Simulation summary

formula  space group  method  result
Ti2CN  R-3m  r2SCAN  unit cell volume (hexagonal axes, Z = 3) 117.5 Å³; volume per atom 9.795 Å³
Cu1 Mg1 Ti1 Zn1  No. 216  WC  unit cell volume 235.1 Å³; number of atoms in the cell 16
Ruddlesden-Popper strontium orthotitanate  No. 139  r2SCAN  unit cell volume (14 atoms) 190.7 Å³
Co3 Hf2 Ni4  No. 12  SevenNet-l3i5 (machine-learned potential)  unit cell volume 230.0 Å³; number of formula units Z 2; volume per atom 12.78 Å³
Heusler MnNi2Sb  Fm-3m  PET-OMat-S (machine-learned potential)  unit cell volume (16 atoms) 221.6 Å³; volume per atom 13.85 Å³
Ge3 La3 Ru2  No. 63  r2SCAN  unit cell volume 736.6 Å³; number of formula units Z 4
Fe2 Ge1 O5  No. 63  rigid-ion Morse (force field)  unit cell volume (Z = 4) 338.6 Å³
La3 N8 Ta3  No. 123  r2SCAN  unit cell volume (14 atoms) 198.1 Å³
As1 S4 Sc4  No. 166  r2SCAN+rVV10  unit cell volume (hexagonal axes, Z = 3) 550.5 Å³
In4 Rh5 Zr1  No. 123  r2SCAN  unit cell volume (Z = 1) 167.3 Å³
barium orthosilicate  No. 11  MACE-MPA-0+D3(BJ) (machine-learned potential)  unit cell volume 247.6 Å³; number of formula units Z 2
Al3 As3 Ga2 Sb2  No. 8  PBEsol  unit cell volume 502.5 Å³; number of formula units Z 2
Cs2Ge2Cl3I3  P-4m2  PBEsol  unit cell volume 354.0 Å³; number of atoms in the cell 10
iron diboride  No. 62  PBEsol  unit cell volume 84.32 Å³; number of formula units Z 4
Bi3 S1 Sc6 Te2  No. 12  HISS+SOC  unit cell volume (Z = 2) 587.1 Å³
Cs2 F6 Ga1 Mo1  No. 225  r2SCAN+U  unit cell volume (40 atoms) 771.2 Å³